Simulation summary

compound & space group & functional & ΔE$_f$ [eV per atom] \\
\hline
CrGeON & Pmc21 & DFT-r2SCAN & -0.55 \\